| Compound | Space group | Theory | Remark | Result |
|---|---|---|---|---|
| Na₃LiAg₄F₈ | C2/m | DFT (r2SCAN) | - | unit cell volume (32 atoms) 407.7 Å³ |
| ordered Li₂Se₀.₅S₀.₅ | P4/mmm | PET-OMAD-S (machine-learned potential) | - | unit-cell volume (6 atoms) 97.52 Å³ |
| WZ AlAs | - | SevenNet-0 (machine-learned potential) | - | unit cell volume (Z = 2) 94.32 Å³ |
| FeNi₃ | P6₃/mmc | DFT (r2SCAN) | - | volume of the conventional unit cell (8 atoms) 86.64 Å³ |
| Pd4BiAs3 | Imm2 | DFT (r2SCAN) | - | volume of the unit cell (Z = 2) 295.6 Å³ |
| Cd₃SeTe₂ | C2 | bond-order (force field) | doubtful: it relaxed to a cell whose proportions differ from the given one's by over 8% | conventional cell volume (Z = 2) 339.1 Å³; volume per atom 28.26 Å³ |
| Fe₃Pt₂Ni₃ | P4mm | PET-OMat-S (machine-learned potential) | - | volume of the conventional unit cell 100.1 Å³; number of atoms in the cell 8; volume per atom 12.52 Å³ |
| Au₂CdSiS₃Te | Cm | DFT (PBEsol) | - | volume of the unit cell (16 atoms) 364.4 Å³ |
| Ta₂NbWO₆ | R3 | hybrid DFT (HSE06) | - | volume of the conventional unit cell (hexagonal axes, Z = 3) 334.6 Å³; volume per atom 11.15 Å³ |
| GaY₃N₄ | Pm | DFT (PBEsol) | - | volume of the unit cell 124.9 Å³; number of formula units Z 1 |
| CsKPt₃Se₄ | Fmm2 | r²SCAN0 | - | unit cell volume 1027 Å³; number of formula units Z 4 |
| B2AsN | P-4m2 | SCAN | - | cell volume (Z = 1) 38.09 Å³ |
| TaVIr2 | P4/mmm | DFT (r2SCAN) | - | volume of the unit cell 59.08 Å³; number of formula units Z 1; volume per atom 14.77 Å³ |
| AlB3N4 | Imm2 | revPBE+D3 | - | unit cell volume 152.9 Å³; number of atoms in the cell 16 |
| TiRuIrSn | I-4m2 | DFT-LDA | - | unit cell volume 119.9 Å³; number of atoms in the cell 8 |
| Zn₂SeS | P4̄m2 | Stillinger-Weber (force field) | - | unit cell volume 85.91 Å³; number of formula units Z 1 |